HSE06 gives La10CuAu (space group I4/mmm) a unit cell volume of 827.6 Å³ and a number of atoms in the cell of 24.

PBE gives wurtzite mercury(II) telluride (remark: doubtful) a unit cell volume (Z = 2) of 148.3 Å³.

LDA predicts that PtPb<sub>2</sub> (space group P31m, No. 157) has a unit cell volume (9 atoms) of 217.5 Å³ and a volume per atom of 24.17 Å³.

r2SCAN gives Nb<sub>6</sub>InSi (space group P-4, No. 81) a unit cell volume (Z = 4) of 584.0 Å³ and a volume per atom of 18.25 Å³.